Calculated properties

| formula | symmetry | case | theory | remark | E_f [eV/atom] |
|---|---|---|---|---|---|
| SrScGa | No. 129 | - | r2SCAN | - | -0.46 |
| AlAsS4 | I-4 | - | r2SCAN | - | -0.54 |
| Pt2Pd2Ni2AlGa | No. 47 | superlattice period 2 + 2 | LDA | doubtful: it includes the strain energy of another functional's geometry | -0.53 |
| Sc5Cl8 | No. 12 | - | r2SCAN+rVV10 | - | -2.13 |
| BeGeAs2 | I-42d | - | HSE06 | - | -0.25 |
| CaMgBiCl | No. 166 | - | rVV10 | - | -1.30 |
| PbBi2ThSi3O12 | No. 198 | - | r2SCAN | - | -2.59 |
| Cs4Ag3SrF12 | No. 229 | - | r2SCAN | - | -2.45 |
| Ca2MgPAs | Cmc21 | - | r2SCAN+D3(BJ) | doubtful: it includes the strain energy of another functional's geometry | -1.27 |
| Sn3Pb2Si | No. 156 | - | r2SCAN | - | 0.19 |
| YNbGa | No. 129 | - | PET-MAD-S 1.6 (machine-learned potential) | - | -0.49 |
| YMg3Cu | No. 107 | - | r2SCAN | - | -0.05 |
| TlAgHgS2 | No. 12 | - | r2SCAN+rVV10 | - | -0.23 |
| TaNbSi4P8 | No. 6 | - | r2SCAN+D4 | - | -0.39 |
| W3Mn | No. 65 | - | PET-OMat-S (machine-learned potential) | - | 0.07 |
| TiP2O7 | No. 14 | - | r2SCAN | - | -2.69 |